Compound, Symmetry, Case, Method, Result
Ba3CdTa2O9, P-3m1, -, HSE, electronic permittivity 4.16; refractive index 2.04; birefringence 0.021; reflectance below the gap 0.117; electronic polarisability 26.7 Å³ per formula unit
Zr3V2Ga3, P63/mcm, -, r²SCAN, "electrons per atom (filled shells, Zr 4d) 3.0; band centre from the Fermi level (filled shells, Zr 4d) -1.52 eV; electrons per atom (filled shells, V 3d) 3.8; band centre from the Fermi level (filled shells, V 3d) -1.23 eV; electrons per atom (filled shells, Ga 4s) 1.1; band centre from the Fermi level (filled shells, Ga 4s) -6.47 eV"
monoclinic ZrO2, "P21/c, #14", Ni incorporated on the Zr sublattice, r2SCAN with HSE06 band edges, emission width at 300 K (electron capture at charge -1) 0.67 eV
ordered Mg0.5Zn0.5Se, "R3m, #160", -, revTPSS, mean electron mass 0.14 m_e